Computed values

Formula & Symmetry & lab value & Functional & K0 [GPa] \\
\hline
copper indium diselenide & C2/m, no. 12 & CuInSe2 (chalcopyrite, I-42d): bulk modulus = 62 GPa & PET-OMat-S (machine-learned potential) & 56 \\